First-principles data

We ran DFT-r2SCAN on GaInPAs (space group Pmm2) and found that its cell volume is 96.67 Å³, its number of formula units Z is 1 and its volume per atom is 24.17 Å³. When alpha-potassium lutetium double tungstate is calculated with rVV10, the cell volume (Z = 4) is 636.0 Å³.